ordered KTe0.5S1.5 (space group P-3, No. 147) by r2SCAN+rVV10, without spin-orbit coupling, at 300 K => density-of-states mass of the electrons 6.32 mₑ, density-of-states mass of the holes 1.89 mₑ
6H-SiC by a calculation of effective masses (r2SCAN on HSE06's structure, without spin-orbit coupling) => density-of-states mass of the electrons 1.87 mₑ, density-of-states mass of the holes 2.40 mₑ, mean hole mass 1.20 mₑ, electrons' least distance to the next band, among the states near their edge 0.00 eV, electron mass in the lightest direction 0.36 mₑ, electron mass in the heaviest direction 2.03 mₑ; vs experiment: hole mass 1 m_e (6H, single overall value), electron mass 0.61 m_e (6H)